Calculated properties

GGA-PBEsol gives Ba2ZrPbO6 in Fm-3m a volume of the unit cell (40 atoms) of 601.6 Å³ and a volume per atom of 15.04 Å³.

GGA-PBEsol predicts that YCsSe2 in R-3m has a volume of the unit cell (hexagonal axes) of 374.7 Å³ and a number of formula units Z of 3.